Calculated properties

Zr2MnZn3 (R-3m) by DFT (r2SCAN) => energy above hull 0.0 meV/atom, cohesive energy 3.50 eV/atom, states at Fermi level 0.83 per eV per atom, unenhanced Sommerfeld coefficient 11.76 mJ/(mol K²), density 7.18 g/cm³
Sr2MgZn4Sn3 (P-4m2) by DFT (r2SCAN) => energy above hull 42 meV/atom, cohesive energy 2.50 eV/atom, states at Fermi level 0.29 per eV per atom, unenhanced Sommerfeld coefficient 6.8 mJ/(mol K²), density 5.72 g/cm³, formation energy with spin-orbit coupling -0.404 eV/atom
HfAu9 (C2/m) by DFT (r2SCAN) => energy above hull 19 meV/atom, cohesive energy 3.91 eV/atom, states at Fermi level 0.34 per eV per atom, unenhanced Sommerfeld coefficient 7.9 mJ/(mol K²), density 18.25 g/cm³, formation energy with spin-orbit coupling -0.206 eV/atom
Ca4ZnAl (P4/mmm) by DFT (r2SCAN) => energy above hull 33 meV/atom, cohesive energy 2.40 eV/atom, states at Fermi level 0.75 per eV per atom, unenhanced Sommerfeld coefficient 10.56 mJ/(mol K²), density 2.27 g/cm³